Simulation summary

Within PBE force theorem, double perovskite Ca<sub>2</sub>FeOsO<sub>6</sub> (transition: Curie) is found to have a force-theorem Weiss temperature of -766 K, a magnon bandwidth from the magnetic force theorem of 283 meV and a spin-wave stiffness D from the magnetic force theorem of 585 meV Å².
Within PBE force theorem, galaxite (MnAl<sub>2</sub>O<sub>4</sub>) (transition: Néel) is found to have a force-theorem Weiss temperature of -329 K, a magnon bandwidth from the magnetic force theorem of 17 meV and a spin-wave velocity c from force-theorem calculations of 4.7 km/s. Experiment gives it a Curie-Weiss temperature of -153 K (spinel, inversion degree 0.042, fit 40-300 K, magnetic susceptibility).